crystal	space group	case	functional	remark	result
Sr$_8$GaAl$_2$	C2/m, no. 12	-	DFT-r2SCAN	-	ρλ product along the least favorable axis 180 ×10⁻¹⁶ Ω m²; transport spin polarisation 94 %
B6P2AsSb3	P3m1	neutral P-on-As antisite, 48-atom cell, from the pure elements	DFT-HSE06	doubtful: it includes the strain energy of another functional's geometry	energy of formation -0.38 eV
L11 PtCu	-	at 6 GPa	MACE-MPA-0 (machine-learned potential)	-	lowest zone-center optical phonon frequency (negative if imaginary) 107.7 cm-1
HfTe$_5$	Cmcm, no. 63	isolated Mn impurity	r²SCAN+rVV10	it replaces Hf; with a chemical potential of -3.02 eV for the replaced atom	solution energy relative to the elemental solute -0.15 eV